DFT results

formula, symmetry, method, remark, result
ScCrO3, R3c, r²SCAN, -, "unit cell volume (hexagonal axes, Z = 6) 315.3 Å³"
Li2SbNbO6, Amm2, SevenNet-0 (machine-learned potential), -, unit cell volume (Z = 2) 299.8 Å³
SeAsPO6F2, P3, HSE06+D3, -, unit cell volume 151.9 Å³; number of atoms in the cell 11; volume per atom 13.81 Å³
CuMg14ZnO16, P4/mmm, r²SCAN, -, unit cell volume 298.6 Å³; number of atoms in the cell 32; volume per atom 9.330 Å³
TiTaGe2, R-3m, PET-OMAD-S (machine-learned potential), -, unit cell volume (hexagonal axes) 205.4 Å³; number of formula units Z 3
Zn3Fe14O24, Imm2, r2SCAN+U, -, unit cell volume 902.0 Å³; number of atoms in the cell 82
LiAgAuSn, F-43m, GGA-PBEsol, -, unit cell volume (16 atoms) 280.6 Å³
HfGeSi2O8, Pmmm, r²SCAN, -, unit cell volume 113.5 Å³; number of atoms in the cell 12
CdHgBr2I2, Pmm2, PBE+D3(BJ), -, unit cell volume 219.7 Å³; number of formula units Z 1; volume per atom 36.61 Å³
IrPd2, I4/mmm, mBEEF, -, unit cell volume (Z = 2) 85.39 Å³
Hf2PdCu2, P4/mbm, SevenNet-l3i5 (machine-learned potential), doubtful: it relaxed to a cell whose proportions differ from the given one's by over 8%, unit cell volume (10 atoms) 164.9 Å³
CsI, Fm-3m, r2SCAN+rVV10, -, unit cell volume (Z = 4) 453.9 Å³